PBEsol+SOC run on Pt2AgCu3 (P4/mmm) finished: computed band gap = 0.0 eV
r2SCAN meta-GGA run on BaSr3O4 (Cmmm), at 300 K finished: frequency below which heat is carried in 100 nm grains (50%) = 75 cm-1, frequency below which heat is carried in 100 nm grains (90%) = 251 cm-1
r2SCAN+rVV10 run on CaBi2HfO6 (R3) finished: volume = 15 Å³/atom
r2SCAN+rVV10 run on AlZr6N4 (Cmcm) finished: volume = 14 Å³/atom